Computed values

We ran r2SCAN+rVV10 on C₁₆H₁₄N₄O (space group P2₁, #4) and found that its distance to the next valence band is 0.00 eV.

When KNaUCl6 (space group Cm) is calculated with DFT (PBEsol), the net magnetic moment is 0.22 μB per atom.

We ran DFT (r2SCAN) on Mg5Au6Zn (space group Immm) and found that its states at Fermi level with spin-orbit coupling is 0.25 per eV per atom.

When LaO₂SeY (space group P2₁/m, #11) is calculated with DFT (r2SCAN), the electrons per atom (filled shells, O 2p) is 4.8, the band centre from the valence band top (filled shells, O 2p) is -2.98 eV, the electrons per atom (filled shells, Se 4p) is 4.8 and the band centre from the valence band top (filled shells, Se 4p) is -1.28 eV.

We ran DFT (r2SCAN) on Co₂Cu₆Ni₂PdPt₅ (space group P1, #1) and found that its net magnetic moment is 0.40 μB per atom.

When Ba₃InSn₈ (space group P3m1, #156) is calculated with DFT (r2SCAN), the colour CIELAB (L*) is 86, the colour CIELAB (a*) is 0.00, the colour CIELAB (b*) is -1 and the colour CIELAB (C*) is 1.

When PtSnTh(110) surface (space group F4̄3m, #216) (outermost layer PtSnTh, subsurface PtSnTh) is calculated with DFT (r2SCAN), the tensile surface stress averaged over directions is 1.7 N/m.

When Ag₂Se₄Zn (space group I4₁/a, #88) is calculated with DFT (PBEsol), the lowest optical phonon at the zone centre (negative if imaginary) is -32.02 cm⁻¹.